First-principles data

La3 Mg1 O1 (Pm3̄m) by r2SCAN → TCR at room temperature 0.35 % per K, resistivity ρ at T = 77 K 5.0 uOhm cm, 300 K resistivity of a 8 nm line along the most conductive of the three axes 35 uOhm cm, current-weighted electron mean free path at room temperature 5.4 nm, Drude lifetime τ_D at room temperature 9.8 fs, Wiedemann–Franz estimate of κ_e at room temperature 28 W m⁻¹ K⁻¹
B11 TiCu by r2SCAN → TCR at room temperature 0.38 % per K, resistivity ρ at T = 77 K 2.3 uOhm cm, 300 K resistivity of a 8 nm line along the most conductive of the three axes 27 uOhm cm, current-weighted electron mean free path at room temperature 6.3 nm, Drude lifetime τ_D at room temperature 14 fs, Wiedemann–Franz estimate of κ_e at room temperature 39 W m⁻¹ K⁻¹
Au1 Mo1 Pd2 (P4/mmm) by PBEsol + spin-orbit coupling → TCR at room temperature 0.35 % per K, resistivity ρ at T = 77 K 1.7 uOhm cm, 300 K resistivity of a 8 nm line along the most conductive of the three axes 16 uOhm cm, current-weighted electron mean free path at room temperature 13 nm, Drude lifetime τ_D at room temperature 13 fs, Wiedemann–Franz estimate of κ_e at room temperature 76 W m⁻¹ K⁻¹
Ca2 Cu2 Ga1 (Immm) by r2SCAN → TCR at room temperature 0.35 % per K, resistivity ρ at T = 77 K 3.5 uOhm cm, 300 K resistivity of a 8 nm line along the most conductive of the three axes 17 uOhm cm, current-weighted electron mean free path at room temperature 8.9 nm, Drude lifetime τ_D at room temperature 13 fs, Wiedemann–Franz estimate of κ_e at room temperature 38 W m⁻¹ K⁻¹